Crystal  Space group  Functional  Elastic constant C46 [GPa]
Y4Mg3Rh2  P2/m  r2SCAN  -1.5